Computed values

Crystal  Space group  Functional  Result
Mn3Se2S4  Pbca  hybrid DFT (HSE06)  volume of the unit cell (36 atoms) 725.0 Å³
NbTaO5  Pm  SevenNet-0+D3(BJ) (machine-learned potential)  volume of the unit cell (7 atoms) 98.94 Å³; volume per atom 14.13 Å³
TlLuMg2O5  P63/mmc  DFT (r2SCAN)  volume of the unit cell 247.3 Å³; number of formula units Z 2
CuScS2  P3m1  PBE+U  volume of the unit cell (4 atoms) 75.48 Å³; volume per atom 18.87 Å³
LiH4PCO3  P21/c  HSE06+D3(BJ)  volume of the unit cell (Z = 4) 384.0 Å³; volume per atom 9.600 Å³
MgZrO3  R-3  PET-OMat-S (machine-learned potential)  volume of the unit cell (hexagonal axes) 356.6 Å³; number of formula units Z 6
Cr2Na3H9  R3  DFT (r2SCAN)  volume of the unit cell (hexagonal axes, 42 atoms) 472.1 Å³
BaAsTe2F  C2/m  r2SCAN+D3(BJ)  volume of the unit cell 583.8 Å³; number of atoms in the cell 20; volume per atom 29.19 Å³